r2SCAN+U+rVV10 predicts that AgNiF2 in R-3m has a solar absorptance at zero transmittance of 44 %, a width of the hyperbolic frequency range of 2.33 eV and an interband ε2 averaged over 800–2500 nm of 1.7.
r2SCAN gives Zr2Rh5As in Pbam a solar absorptance at zero transmittance of 44 %, a light transmittance τv of a 10 nm layer of 15 %, a width of the hyperbolic frequency range of 0.00 eV and an interband ε2 averaged over 800–2500 nm of 37.
r2SCAN gives Ag4TeS in C2/c a solar absorptance at zero transmittance of 67 %, a light transmittance τv of a 10 nm layer of 45 %, a width of the hyperbolic frequency range of 0.00 eV and an interband ε2 averaged over 800–2500 nm of 4.2.
r2SCAN+rVV10 predicts that Nb2NiSeS4 in Cmcm has a solar absorptance at zero transmittance of 61 %, a light transmittance τv of a 10 nm layer of 38 %, a width of the hyperbolic frequency range of 0.05 eV and an interband ε2 averaged over 800–2500 nm of 9.1.
r2SCAN+rVV10 gives LaSbAs2 in Cm a solar absorptance at zero transmittance of 50 %, a light transmittance τv of a 10 nm layer of 22 %, a width of the hyperbolic frequency range of 0.00 eV and an interband ε2 averaged over 800–2500 nm of 18.
r2SCAN gives CaAuScSe3 in P21/m a solar absorptance at zero transmittance of 69 %, a light transmittance τv of a 10 nm layer of 51 %, a width of the hyperbolic frequency range of 0.00 eV and an interband ε2 averaged over 800–2500 nm of 2.2.
r2SCAN predicts that Zn4TlP3 in R-3m has a solar absorptance at zero transmittance of 63 %, a light transmittance τv of a 10 nm layer of 39 %, a width of the hyperbolic frequency range of 0.00 eV and an interband ε2 averaged over 800–2500 nm of 0.73.
r2SCAN+rVV10 predicts that C20H8NiS12 in P-1 has a solar absorptance at zero transmittance of 83 %, a light transmittance τv of a 10 nm layer of 86 %, a width of the hyperbolic frequency range of 0.48 eV and an interband ε2 averaged over 800–2500 nm of 1.1.
r2SCAN predicts that LiAcSi in P63/mmc has a solar absorptance at zero transmittance of 56 %, a light transmittance τv of a 10 nm layer of 33 %, a width of the hyperbolic frequency range of 0.00 eV and an interband ε2 averaged over 800–2500 nm of 16.
r2SCAN predicts that LiErGe in P-62m has a solar absorptance at zero transmittance of 52 %, a light transmittance τv of a 10 nm layer of 22 %, a width of the hyperbolic frequency range of 0.00 eV and an interband ε2 averaged over 800–2500 nm of 11.
r2SCAN+rVV10 predicts that Ba2Au2BiSb in P-6m2 has a solar absorptance at zero transmittance of 56 %, a light transmittance τv of a 10 nm layer of 24 %, a width of the hyperbolic frequency range of 0.00 eV and an interband ε2 averaged over 800–2500 nm of 9.3.
r2SCAN+rVV10 gives Na2CaZnBi2 in Pmc21 a solar absorptance at zero transmittance of 59 %, a light transmittance τv of a 10 nm layer of 25 %, a width of the hyperbolic frequency range of 0.00 eV and an interband ε2 averaged over 800–2500 nm of 3.3.
r2SCAN gives LiPb2SbS4 in Imma a solar absorptance at zero transmittance of 55 %, a light transmittance τv of a 10 nm layer of 22 %, a width of the hyperbolic frequency range of 0.00 eV and an interband ε2 averaged over 800–2500 nm of 6.3.
r2SCAN+rVV10 gives CaAg2SiTe4 in I222 a solar absorptance at zero transmittance of 68 %, a light transmittance τv of a 10 nm layer of 50 %, a width of the hyperbolic frequency range of 0.00 eV and an interband ε2 averaged over 800–2500 nm of 0.61.